First-principles data

[DFT (r2SCAN)] orthorhombic Ag2MgGeSe4 (Ama2): volume of the unit cell (32 atoms) = 826.8 Å³
[MACE-MPA-0 (machine-learned potential)] orthorhombic AuLi2KO2 (Imm2): volume of the unit cell (Z = 2) = 194.9 Å³, volume per atom = 16.24 Å³
[DFT-PBE] orthorhombic W5Mo (Cmmm): volume of the unit cell (12 atoms) = 192.7 Å³
[PBE+U] cubic ordered Hf0.75Ti0.25O2 (Pm-3m): volume of the unit cell (12 atoms) = 127.3 Å³
[r²SCAN+rVV10] tetragonal In3Mg (I4/mmm): volume of the unit cell = 191.2 Å³, number of atoms in the cell = 8
[MACE-MPA-0 (machine-learned potential)] orthorhombic GaNdO3 (Pnma): volume of the unit cell (20 atoms) = 239.3 Å³, volume per atom = 11.96 Å³
[DFT (r2SCAN)] orthorhombic Al2SiO5 (Cmcm): volume of the unit cell = 294.4 Å³, number of formula units Z = 4
[r²SCAN+U+rVV10] monoclinic TiCrF8 (P21/c): volume of the unit cell (Z = 4) = 478.8 Å³
[r²SCAN+rVV10] orthorhombic RhNbSb (Pnma): volume of the unit cell = 211.4 Å³, number of formula units Z = 4
[DFT (LDA)] tetragonal AlK2H5 (P4/mmm): volume of the unit cell (Z = 1) = 112.8 Å³
[r²SCAN+rVV10] CsNdHgTe3 (Cmcm): volume of the unit cell (24 atoms) = 910.3 Å³
[DFT (r2SCAN)] monoclinic ZnCuLiGeO4 (Pc): volume of the unit cell (Z = 2) = 180.8 Å³